First-principles data

LiEu₄B₃N₆ [Im3̄m] / r2SCAN / mean atoms-in-molecules (AIM) charge on Li: 0.91 e / mean atoms-in-molecules (AIM) charge on Eu: 1.51 e / mean atoms-in-molecules (AIM) charge on B: 2.06 e / mean atoms-in-molecules (AIM) charge on N: -2.19 e